{"formula": "MgTi₅", "sg": "Cm, #8", "xc": "r2SCAN meta-GGA", "N(E_F) [per eV per atom]": 0.90}
{"formula": "Ta₄NiP", "sg": "P4/mcc, #124", "xc": "r2SCAN meta-GGA", "N(E_F) [per eV per atom]": 0.65}
{"formula": "RuRhGaGe", "sg": "F4̄3m, #216", "xc": "r2SCAN meta-GGA", "N(E_F) [per eV per atom]": 0.25}
{"formula": "SrHf₄Te₈", "sg": "C2/m, #12", "xc": "r²SCAN+rVV10", "N(E_F) [per eV per atom]": 0.37}
{"formula": "La₃Mg₄", "sg": "I4/mmm, #139", "xc": "r2SCAN meta-GGA", "N(E_F) [per eV per atom]": 0.94}
{"formula": "BaOsH₉", "sg": "P6₃/mmc, #194", "xc": "r2SCAN meta-GGA", "N(E_F) [per eV per atom]": 0.10}
{"formula": "Y4Ni3Al16", "sg": "P4/mmm", "xc": "r2SCAN meta-GGA", "N(E_F) [per eV per atom]": 0.23}
{"formula": "Ca₂Co₂GeC", "sg": "Immm, #71", "xc": "r2SCAN meta-GGA", "N(E_F) [per eV per atom]": 0.18}
{"formula": "TiCoCu", "sg": "Cmcm", "xc": "r2SCAN meta-GGA", "N(E_F) [per eV per atom]": 0.28}
{"formula": "Zr₂Pd₉Te", "sg": "P4/mmm, #123", "xc": "r2SCAN meta-GGA", "N(E_F) [per eV per atom]": 0.47}
{"formula": "Zr₅Al₃", "sg": "I4/mcm, #140", "xc": "r2SCAN meta-GGA", "N(E_F) [per eV per atom]": 0.64}
{"formula": "Hf₂CuAl₃", "sg": "P6₃/mmc, #194", "xc": "r2SCAN meta-GGA", "N(E_F) [per eV per atom]": 0.53}